Simulation summary

1. IrBaGe in P4/nmm, tetragonal: SevenNet-0 (machine-learned potential) (remark: without LO-TO splitting) top optical phonon 228 cm⁻¹
2. RbPbBr3 in Cmcm: r2SCAN+rVV10 energy above hull 8 meV/atom, cohesive energy 3.13 eV/atom, density 5.00 g/cm³, formation energy with spin-orbit coupling -1.392 eV/atom
3. Cs4Zn3F10 in Cmce: r2SCAN shifted to the HSE06 gap refractive index at 589 nm (along a) 1.52, refractive index at 589 nm (along b) 1.53, refractive index at 589 nm (along c) 1.52
4. 2H-strontium nickelate, at 6 GPa: DFT-PBEsol volume 11.1 Å³ per atom
5. Ag2Ba4O in I4/mmm, tetragonal: DFT (r2SCAN) volume 35.3 Å³ per atom
6. ordered InI0.5Cl0.5Br2 in P1, triclinic: GW (G0W0 from PBE) calculated smallest direct gap 3.954 eV
7. ZnPt2Sr in R-3m, rhombohedral: DFT (r2SCAN) shear modulus 50.5 GPa, Young's modulus 133 GPa, Poisson ratio 0.31, density 11.9 g/cm³, hydrostatic bulk modulus 119 GPa, universal anisotropy index 0.28
8. Ca2ZnZrS5 in Cmc21: DFT (r2SCAN) field gradient Vzz (Zn) 6.91 ×10²¹ V/m², field gradient's asymmetry (Zn) 0.55, quadrupole coupling size (Zn) 20.4 MHz, highest NQR line (Zn) 5.81 MHz, field gradient Vzz (Zr) -3.58 ×10²¹ V/m², field gradient's asymmetry (Zr) 0.47
9. SnFe6Sc12 in Im-3, cubic: DFT (r2SCAN) Curie temperature 522 K, mean field temperature 945 K, Curie Weiss temperature 945 K, magnon bandwidth 611 meV
10. SnNi5La12 in Immm, orthorhombic: DFT (r2SCAN) mean Bader basin volume (La) 29.5 Å³, mean Bader basin volume (Ni) 24.2 Å³, mean Bader basin volume (Sn) 46.5 Å³
11. Mg2TiIr3 in Cmmm: DFT (r2SCAN) volume 14.7 Å³ per atom
12. Fe(100) contact to MgO(100): r2SCAN+rVV10 with HSE06 band edges (remark: this method failed a lab check: a barrier's change between two metals on one substrate) electron barrier 2.21 eV, hole barrier 4.48 eV [experimental value: Fe on MgO: Schottky barrier for electrons 3.83 eV (from measured valence offset and MgO gap 7.83 eV, XPS core-level), Schottky barrier for holes 4 eV (insulating MgO film, Fermi level to MgO valence band, XPS core-level)]
13. SrAu2Sn2 in P21/m: DFT-PBEsol calculated band gap 0.00 eV
14. IrNi in Pmma, orthorhombic: DFT (r2SCAN) plasma frequency 4.47 eV, rms Fermi velocity 2.79 ×10⁵ m/s, resistivity times mean free path 7.74 ×10⁻¹⁶ Ω m², lowest plasma frequency 3.62 eV, highest plasma frequency 4.88 eV, resistivity times mean free path along best axis 6.27 ×10⁻¹⁶ Ω m²
15. NbRhO4 in P2/c, monoclinic, at 300 K: DFT (r2SCAN) frequency below which heat is carried (50%) 78 cm-1, frequency below which heat is carried (90%) 212 cm-1
16. CsMn(CO3)2 in P-1: r2SCAN + spin-orbit coupling magnetic anisotropy constant 0.74 MJ/m³, magnetic anisotropy energy 0.65 meV per magnetic atom
17. KTbIn2Cl6 in R3: r2SCAN+rVV10 (remark: 4f levels left out) energy above hull 57 meV/atom, density 3.46 g/cm³
18. Pu2NaCs3O9 in P-3m1, trigonal: DFT (r2SCAN) sizes of spin moments (with spin-orbit coupling, Pu) 1.12 μB
19. Al2Au5Cu5 in C2/m, monoclinic: DFT (r2SCAN) permittivity at 633 nm (ε1) -12, permittivity at 633 nm (ε2) 5.7
20. La4N2S3 in C2/c, monoclinic: DFT (r2SCAN) elastic constant (C44) 30.4 GPa, elastic constant (C55) 40.4 GPa, elastic constant (C66) 34.4 GPa, elastic constant (C15) 1.0 GPa, elastic constant (C25) -12.1 GPa, elastic constant (C35) -10.8 GPa
21. Dy3SbO3 in C2/m, monoclinic: r2SCANh energy of formation -3.18 eV per atom
22. Ba2SrPd2 in P4/mbm: DFT (r2SCAN) (remark: metallic, and in good metals electrons carry most of the heat) bulk over shear modulus 1.97, longitudinal sound speed 2.95 km/s, transverse sound speed 1.62 km/s, mean sound speed 1.81 km/s, Debye temperature 168 K, minimum lattice thermal conductivity 0.33 W/(m K)
23. CuPrSrTe3 in Cmcm, orthorhombic: r2SCAN+rVV10 shifted to the HSE06 gap (remark: 4f levels left out) calculated onset above band gap 0.51 eV, onset of direct absorption at 10 per μm 2.70 eV, direct absorption at 589 nm 4.6 per μm, efficiency of an ideal solar cell 0.5 μm thick by direct absorption 17.8 %
24. SnYGe in P63/mmc, hexagonal: hybrid DFT (HSE06) (remark: doubtful) density of states within about 0.2 eV of the Fermi level 0.462 states/eV per atom